{"formula": "Ga2BiS4", "sg": "P4/nnc, #126", "case": "holes", "xc": "HSE06 + SOC", "Seebeck coefficient (1e+18 cm⁻³ doping, 900 K) [μV K⁻¹]": 766, "Seebeck coefficient (1e+19 cm⁻³ doping, 900 K) [μV K⁻¹]": 568, "Seebeck coefficient (1e+20 cm⁻³ doping, 900 K) [μV K⁻¹]": 370, "Seebeck coefficient (1e+21 cm⁻³ doping, 900 K) [μV K⁻¹]": 174}
{"formula": "V4Bi6SrO20", "sg": "P-1, #2", "case": "electron transport", "xc": "r²SCAN + SOC", "remark": "The electrons are so heavy that they may hop rather than move in bands, which the calculation assumes", "Seebeck coefficient (1e+18 cm⁻³ doping, 900 K) [μV K⁻¹]": -764, "Seebeck coefficient (1e+19 cm⁻³ doping, 900 K) [μV K⁻¹]": -566, "Seebeck coefficient (1e+20 cm⁻³ doping, 900 K) [μV K⁻¹]": -367, "Seebeck coefficient (1e+21 cm⁻³ doping, 900 K) [μV K⁻¹]": -168}
{"formula": "AlZnON", "sg": "Pca2_1, #29", "case": "electron transport", "xc": "HSE06 + SOC", "Seebeck coefficient (1e+18 cm⁻³ doping, 900 K) [μV K⁻¹]": -480, "Seebeck coefficient (1e+19 cm⁻³ doping, 900 K) [μV K⁻¹]": -285, "Seebeck coefficient (1e+20 cm⁻³ doping, 900 K) [μV K⁻¹]": -116}
{"formula": "TiZrCa2Si2O10", "sg": "P-1, #2", "case": "holes", "xc": "HSE06 + SOC", "Seebeck coefficient (1e+18 cm⁻³ doping, 900 K) [μV K⁻¹]": 836, "Seebeck coefficient (1e+19 cm⁻³ doping, 900 K) [μV K⁻¹]": 638, "Seebeck coefficient (1e+20 cm⁻³ doping, 900 K) [μV K⁻¹]": 440, "Seebeck coefficient (1e+21 cm⁻³ doping, 900 K) [μV K⁻¹]": 246}